First-principles data

With DFT (r2SCAN), we obtain for Li3TeS3F in R3m a unit-cell volume (hexagonal axes) of 490.1 Å³ and a number of atoms in the cell of 24.
With PET-OMAD-S (machine-learned potential), we obtain for SnCdSeTe in R3m a cell volume (hexagonal axes) of 318.4 Å³ and a number of formula units Z of 3.
With DFT (PBEsol), we obtain for double perovskite Cs2LiLuCl6 a unit cell volume of 1089 Å³ and a number of atoms in the cell of 40.
Calculations on PbCdTe2 in R3m with PET-OMat-S+D3(BJ) (machine-learned potential) yield a volume of the unit cell (hexagonal axes, 12 atoms) of 451.0 Å³.
Calculations on BaSeP2O8 in C2/m with hybrid DFT (HSE06) yield a cell volume V (Z = 2) of 335.8 Å³.
With optB86b-vdW, we obtain for SnZnSe2 in I-42d a unit cell volume of 405.2 Å³ and a number of atoms in the cell of 16.
With SevenNet-0 (machine-learned potential), we obtain for Mg2LuNbO6 in R3 a conventional cell volume (hexagonal axes, Z = 3) of 353.8 Å³.
Calculations on Zn5CdS5Se in P2 with r2SCAN+D3(BJ)-ATM yield a unit cell volume (Z = 1) of 248.7 Å³.
With PET-OMat-S (machine-learned potential), we obtain for BaCuP in P63/mmc a unit cell volume of 142.4 Å³, a number of formula units Z of 2 and a volume per atom of 23.74 Å³.
Calculations on Li2Pd in P6/mmm with DFT (r2SCAN) yield a unit-cell volume (3 atoms) of 41.76 Å³.
Calculations on ScInO3 in C2/m with MACE-MPA-0 (machine-learned potential) yield a volume of the unit cell (20 atoms) of 259.8 Å³.
With DFT (PBEsol), we obtain for Ga4Al2PSb5 in P3m1 a volume of the conventional unit cell of 327.9 Å³ and a number of atoms in the cell of 12.
Calculations on In2ZrI6 in R-3 with r2SCAN+rVV10 yield a volume of the conventional unit cell (hexagonal axes, Z = 3) of 1085 Å³.
Calculations on Al3P2As in Cm with GFN1-xTB (tight binding) yield a conventional cell volume of 514.5 Å³ and a number of atoms in the cell of 24.
Calculations on MgCdSeS in P1 with DFT (r2SCAN) yield a cell volume V of 199.8 Å³ and a number of formula units Z of 2.
Calculations on monoclinic BaBiO3 in C2/m with DFT-LDA yield a unit cell volume (Z = 4) of 318.1 Å³ and a volume per atom of 15.90 Å³.